First-principles data

Task: estimate the r2SCAN+U+rVV10 result for MnPdO4 (C2/m).
Answer: mean phonon frequency (Mn) 326 cm-1, mean phonon frequency (Pd) 268 cm-1 and mean phonon frequency (O) 497 cm-1

Q: What does r²SCAN give for HfTa2Nb3 (P4/mmm)?
A: The states at Fermi level with spin-orbit coupling is 1.59 per eV per atom and the cohesive energy with spin-orbit coupling is 6.64 eV/atom.

Task: estimate the r2SCAN+rVV10 result for AgSe6Br2 (P-1).
Answer: states at the Fermi level 0.14 per eV per atom

Task: estimate the r²SCAN result for Pr2GeO4(CN2) (P-1).
Answer: mean Bader charge (Pr) 2.28 e, mean Bader charge (Ge) 2.40 e, mean Bader charge (C) 1.74 e, mean Bader charge (O) -1.36 e and mean Bader charge (N) -1.62 e